DFT results

Q: What does r²SCAN give for AlAg₃La₆ (space group P2₁/m, #11)?
A: The plasma frequency is 1.57 eV, the rms Fermi velocity is 1.71 ×10⁵ m/s, the resistivity times mean free path is 37.5 ×10⁻¹⁶ Ω m², the lowest plasma frequency is 1.36 eV, the highest plasma frequency is 1.84 eV and the resistivity times mean free path along best axis is 29.1 ×10⁻¹⁶ Ω m².

Q: What does r²SCAN + spin-orbit coupling give for holes in the valence band of Y₂GeO₅ (space group P2₁/c, #14)?
A: The Seebeck coefficient at 600 K (doping 1e+18 per cm³) is 763 μV/K, the Seebeck coefficient at 600 K (doping 1e+19 per cm³) is 565 μV/K, the Seebeck coefficient at 600 K (doping 1e+20 per cm³) is 366 μV/K and the Seebeck coefficient at 600 K (doping 1e+21 per cm³) is 165 μV/K.

Task: estimate the PBEsol result for CaBeZn2S4 (space group P3m1).
Answer: hole mass (harmonic mean over directions) 0.718 m_e

Task: estimate the HSE06 + spin-orbit coupling result for electrons in PbZrO4 (space group I41/a).
Answer: highest power factor over relaxation time (with a coefficient of at least 100 microvolt per K, 900 K) 13 ×10¹⁰ W/(m K² s)

Task: estimate the HSE06 result for Cu2MnSbO4 (space group P-3m1).
Answer: sizes of the largest moments within atomic spheres (Mn) 3.87 μB and sizes of the largest moments within atomic spheres (O) 0.12 μB

Q: What does r²SCAN+rVV10 give for amorphous silicon strontium oxide (Si₀.₆₃Sr₀.₃₇O₁.₆₃) (remark: a learned potential made the glass)?
A: The density is 3.323 g/cm³, the Young's modulus is 62.393 GPa, the mean coordination of the cations is 5.066, the mean bond length is 2.122 Å and the formation energy is -3.140 eV/atom.

Q: What does r²SCAN+rVV10 with HSE06 band edges give for interstitial tellurium in Cd₄MgTe₅ (space group R3m, #160)?
A: The unpaired electrons (charge +2) is 0.00, the unpaired electrons (charge +1) is 1 and the unpaired electrons (charge 0) is 0.00.

Task: estimate the r²SCAN result for SnNiP (space group P2₁/c, #14).
Answer: interband ε2 (3 eV) 24 and interband ε2 (5 eV) 9.5

Task: estimate the r²SCAN result for Co-Fe-Nb amorphous alloy (16 at.% Fe and 12 at.% Nb, balance Co) (remark: a learned potential made the glass).
Answer: density 8.704 g/cm³, mean coordination 12.627, mean bond length 2.582 Å and formation energy 0.072 eV/atom

Task: estimate the r²SCAN result for PtBaTeO₆ (space group P312, #149) (remark: signs depend on the cell's orientation).
Answer: Pockels coefficient (r22) -0.39 pm/V and Pockels coefficient (r41) -0.17 pm/V

Task: estimate the r²SCAN result for Lu6Si4O17 (space group P2/c).
Answer: gap slope with pressure 27.5 meV/GPa, calculated gap slope with log volume -3.58 eV, calculated least direct gap slope with log volume -3.58 eV and hydrostatic bulk modulus 130 GPa

Task: estimate the rVV10 result for NiCo₃Fe₂ (space group C2/m, #12).
Answer: net magnetic moment 1.7 μB per atom

Task: estimate the r²SCAN+rVV10 with HSE06 band edges result for monolayer ZrSSe stacked on monolayer BiBrTe (remark: this method failed a lab check: barrier for holes).
Answer: hole barrier from the lower sheet into the upper 0.344 eV

Task: estimate the r²SCAN result for the PtErSb (311) surface (space group F-43m, #216) (top layer Pt, then Sb, from the bulk band edges) (remark: 4f levels left out).
Answer: surface ionization energy 4.5 eV

Task: estimate the r²SCAN result for BiI₃O₉ (space group P2₁/c, #14).
Answer: energy above hull 0.0 meV/atom, cohesive energy 2.95 eV/atom, density 5.98 g/cm³ and formation energy with spin-orbit coupling -0.463 eV/atom

Q: What does r²SCAN give for Ni5S8 (space group F-43m)?
A: The volume is 16 Å³ per atom.

Task: estimate the MACE-MPA-0 (machine-learned potential) result for Mn₂STe (space group Pmc2₁, #26).
Answer: shear modulus (Hill average) 13.27 GPa, Young's modulus (Hill average) 35.60 GPa, Poisson's ratio (Hill average) 0.341, longitudinal speed of sound in a polycrystal 3.673 km/s, transverse speed of sound in a polycrystal 1.804 km/s and elastic Debye temperature 200.0 K

Q: What does LDA give for C₃H₆N₈O₆ (space group P-1, #2) (remark: doubtful)?
A: The hole mass (harmonic mean over directions) is 5.128 m_e.

Task: estimate the HSEsol result for CaSr₃H₆F₂ (space group F-43m, #216).
Answer: calculated least direct gap 2.97 eV, calculated band gap with spin-orbit coupling 2.97 eV, density 3.15 g/cm³ and energy above competing phases 39 meV/atom

Q: What does r²SCAN give for Pd₆Co₂Fe (space group C2/m, #12)?
A: The formation energy is -0.1 eV per atom.

Q: What does r²SCAN+rVV10 with HSE06 band edges give for a tellurium vacancy in GaZnAgTe₃ (space group Cm, #8) (site at 0.5 0 0.73, multiplicity 2, Wyckoff letter a)?
A: The transition level above valence band (0/-1) is 0.59 eV, the transition level below conduction band (0/-1) is 0.39 eV, the transition level above valence band (-1/-2) is 0.75 eV and the transition level below conduction band (-1/-2) is 0.23 eV.

Q: What does r²SCAN+rVV10 give for a random mixed crystal of Sr₀.₇₆₂Ca₂.₂₃₈SnO (space group Pm-3m, #221)?
A: The volume is 23 Å³ per atom.

Task: estimate the r²SCAN result for Ag₄Mg₅Ca₂ (space group Fmmm, #69).
Answer: states at the Fermi level per eV per atom of its element (Ca 3d) 0.62 and states at the Fermi level per eV per atom of its element (Ag 4d) 0.024

Q: What does r²SCAN+rVV10 with HSE06 band edges give for the monolayer TiS₃/Ta(110) interface (remark: the sheet didn't stay whole; this method failed a lab check: a barrier's change between two contacts, against spectra)?
A: The electron barrier is -0.0741 eV and the hole barrier is 1.19 eV.